First-principles data

Calculations on Y-site Eu in monoclinic Y3ONS2 in C2/m (4i site at (0.2, 0, 0.67), under the growth conditions most favorable for the defect) with r²SCAN with HSE06 band edges yield a formation energy with the Fermi level at midgap of 1.23 eV. With DFT-r2SCAN, we obtain for hexagonal Mg15Ga in P-6m2 an unscreened plasma energy of the conduction electrons of 5.77 eV, a lowest volume plasmon energy Ep of 11.19 eV, a −ε′/ε″ (633 nm) of 3.0, a solar-weighted absorptance of an optically thick sample of 11 %, a fraction of daylight transmitted by a 10-nm-thick film of 21 % and a bandwidth of hyperbolic dispersion of 0.00 eV. Calculations on Si0.91La0.09O0.16N1.19 glass with DFT-r2SCAN (remark: a learned potential made the glass) yield a static dielectric constant ε0 of 10.6. With DFT-PBEsol, we obtain for orthorhombic Cs2PbTe2 in Ibam (biaxial ε∥ = +1.2%, (001) plane) (remark: doubtful) an electron band mass of 1.36 m₀. With r²SCAN with HSE06 band edges, we obtain for interstitial H in NaYRuH6 in F-43m (in the growth that favours it most) a formation energy with the Fermi level at midgap of 1.12 eV. Calculations on cubic TiRhPdIn in F-43m with DFT-r2SCAN yield a CIE L* of 73, a redness (a*) of 6, a b* value of -6 and a CIELAB chroma C* of 8. With PBEsol+DMFT, we obtain for orthorhombic HfTi2N in Cmmm a maximum PM-phase persistent d-shell moment of 0.063 μ_B, a largest instantaneous d-shell moment m_inst of 1.572 μ_B and a quasiparticle mass enhancement of 1.116. Calculations on Te-site N in monoclinic MgZn2Te3 in Cc (at (0.37, 0.41, 0.11) on Wyckoff site 4a, growth optimized to form this defect) with r²SCAN+rVV10 with HSE06 band edges yield a formation energy with the Fermi level at midgap of 1.25 eV. With r²SCAN+rVV10 with HSE06 band edges, we obtain for a vacant Th site in monoclinic K2ThSeS2 in C2/m (remark: further charges may be stable) a ZPL (e⁻ capture at q = -3) of 1.38 eV, a lattice reorganization energy λ (e⁻ capture, initial q = -3) of 0.71 eV, a mean energy of the phonons coupled to electron capture by a center of charge -3 of 18 meV, a lower bound on the Huang–Rhys factor S for electron capture in charge state -3 of 40.6, a classical electron capture barrier ΔEb (initial charge -3) of 0.16 eV and an emission peak energy for radiative electron capture in charge state -3 of 0.67 eV. With r²SCAN with spin–orbit coupling, we obtain for trigonal HfAl4C4 in P-3m1 (remark: The undoped crystal's own electrons and holes change the coefficient by 10 μV/K or more up to 10²¹ per cm³ at 300 K, up to 10²¹ at 600 K and up to 10²¹ at 900 K, and the second set's often at heavier doping and lower temperature too. Those values, of which some even have their sign reversed, hang on the overlap, and on giving electrons and holes the same relaxation time. r2SCAN can close a real gap) a Seebeck coefficient α at 300 K without doping of 1 μV K⁻¹ and a Seebeck coefficient α at 600 K without doping of 0 μV K⁻¹. With DFT-r2SCAN, we obtain for tetragonal Mg4Zn in I4/m a shortest Mg–Zn distance of 2.98 angstrom. With DFT-r2SCAN, we obtain for cubic SrWF6 in Fm-3m (input cell with Fm-3m symmetry) a relative energy E_rel (reference: P312 structure) of -14.74 meV/atom. Calculations on magnesite (MgCO3) in R-3c with r²SCAN with spin–orbit coupling yield a spin-orbit-induced spin splitting in the valence band of 0.00 meV, an α (VB spin splitting) of 0.00 eV Å, a spin-orbit-induced spin splitting in the conduction band of 0.00 meV and a CB spin-splitting coefficient α of 0.00 eV Å. With DFT-r2SCAN, we obtain for double perovskite Ca2LuNbO6 (at a temperature of 300 K) a 3rd-order/2nd-order force ratio in percent for thermal displacements with classical statistics of 16, a percentage of the inverse lifetime of heat-carrying phonons due to four-phonon collisions of 12 and a percentage contribution of tunneling to thermal conductivity of 17. Calculations on tetragonal Ta2Au2In in I4/mmm with DFT-PBEsol (remark: without LO-TO splitting) yield a highest-frequency Γ mode without LO–TO splitting of 156 cm-1. With DFT-PBEsol, we obtain for monoclinic YAlNb2O8 in C2 a Debye characteristic temperature from elastic data of 548.7 K. With r²SCAN+rVV10, we obtain for Cmcm ZrSi2(010) on Fm-3m La(100) a work of separation W_sep of 3.45 J/m², a d_min (film–substrate) of 3.07 angstrom and an interfacial contact potential of 2.64 eV. With r²SCAN+U with spin–orbit coupling, we obtain for holes in orthorhombic YCoO3 in Pnma (remark: The holes are so heavy that they may hop rather than move in bands, which the calculation assumes) a maximum PF/τ at 300 K of 24 ×10¹⁰ W/(m K² s), a maximum PF/τ at 600 K of 25 ×10¹⁰ W/(m K² s) and a maximum PF/τ at 900 K of 24 ×10¹⁰ W/(m K² s). Calculations on CoTeI in P21/m with rev-vdW-DF2 yield a compression modulus of 32 GPa. With r²SCAN+rVV10, we obtain for MnNi3Ga2 in P-3m1 (+1.5% biaxial strain in the (0001) plane) a magnetization M of 0.8 Bohr magnetons per atom. Calculations on orthorhombic AmBS3 in Pna21 with DFT-HSE06 yield a computed minimum direct energy gap of 1.63 eV. With r²SCAN+rVV10, we obtain for orthorhombic Rb3CuBr5 in Ibam a magnetization M of 0.1 Bohr magnetons per atom. With DFT-r2SCAN, we obtain for the 119Sn Mössbauer spectrum of tetragonal Ba2Pd3In4Sn in P-4m2 an isomer shift (IS) at the Sn site relative to CaSnO3 or SnO2 of 2.08 mm/s, a quadrupole splitting ΔEQ of Sn of 1.13 mm/s, an electric field gradient Vzz at Sn of -13.7 ×10²¹ V/m² and a Sn-site field-gradient asymmetry parameter of 0.00. With DFT-r2SCAN, we obtain for Ba3ZnIn3 in C2/m a plasma energy of 2.44 eV, a √⟨v_F²⟩ of 4.01 ×10⁵ m/s, a resistivity–mean free path product (ρλ) of 35.8 ×10⁻¹⁶ Ω m², a min. plasma freq. of 1.26 eV, an ωp,max of 3.67 eV and a ρλ along the most favorable axis of 16.8 ×10⁻¹⁶ Ω m². Calculations on a K2SnCl6(110)/Si(100) junction, coincidence cell 3 with r²SCAN+rVV10 with HSE06 band edges yield a valence-band edge of K2SnCl6 above that of Si of -3.57 eV and a conduction-band edge of K2SnCl6 above that of Si of -0.994 eV. With r²SCAN+rVV10 with HSE06 band edges, we obtain for a Te-on-Zn antisite in tetragonal CdZnTe2 in I-42d (at the allowed chemical potentials that minimize its formation energy) a formation energy with the Fermi level at midgap of 1.69 eV. With DFT-r2SCAN, we obtain for cubic Ta3WNi2N in Fd-3m a magnetization M of 0.0 Bohr magnetons per atom. With DFT-PBEsol, we obtain for orthorhombic HfNbN2 in Pmma a compression modulus of 305 GPa. Calculations on HfPdFeGa in I-4m2 (+2.4% shear strain between [001] and [110]) with DFT-r2SCAN yield a magnetization M of 0.0 Bohr magnetons per atom. With r²SCAN+U, we obtain for monoclinic BiCrO4F in P21/c a magnetization M of 0.0 Bohr magnetons per atom. With r²SCAN with spin–orbit coupling, we obtain for electrons in monoclinic Ca2AsPO7 in Cm a maximum PF/τ at 300 K of 3.1 ×10¹⁰ W/(m K² s), a maximum PF/τ at 600 K of 8.4 ×10¹⁰ W/(m K² s) and a maximum PF/τ at 900 K of 14 ×10¹⁰ W/(m K² s). With DFT-r2SCAN, we obtain for Ta5VW4 in P4/mmm a Fermi-level DOS including spin-orbit effects of 0.85 per eV per atom and an E_coh (SOC) of 7.34 eV atom⁻¹.